DFT results

We ran AM05 on TiCrNiAl [F-43m] (remark: another spin order may be lower) and found that its net moment per formula unit is 1.06 μB.
When K2LiVO4 [I-4] is calculated with DFT-r2SCAN, the net moment per formula unit is 0.00 μB.
When Al2CTe [I-42d] is calculated with r2SCAN+rVV10, the net moment per formula unit is 0.00 μB.
We ran r2SCAN+rVV10 on CsC₈P [Pnma, orthorhombic] and found that its net moment per formula unit is 0.00 μB.
We ran r2SCAN+rVV10 on In₆Sc₇CsTe₁₄ [R-3, rhombohedral] and found that its net moment per formula unit is 0.00 μB.
We ran PBE+U on Rh₂FeO₄ [I4₁/amd, tetragonal] (remark: other calculations of this phase find no net moment) and found that its net moment per formula unit is 4.00 μB.
We ran r2SCAN+rVV10 on Cd₁₃Tl₂Te₁₆ [P-4m2, tetragonal] and found that its net moment per formula unit is 0.00 μB.
We ran DFT-r2SCAN on Rh₃Pa₃Sb₄ [I-43d, cubic] and found that its net moment per formula unit is 0.00 μB.
When CrSeCl [P-3m1, trigonal] is calculated with r2SCAN+rVV10, the net moment per formula unit is 3.0 μB.
When Ta5S2 [I4/mmm] is calculated with DFT-r2SCAN, the net moment per formula unit is 0.00 μB.
We ran DFT-r2SCAN on KNbWO6 [Ima2] and found that its net moment per formula unit is 0.00 μB.
We ran DFT-r2SCAN on Pt₄Y₅ [P4₁2₁2, tetragonal] and found that its net moment per formula unit is 0.00 μB.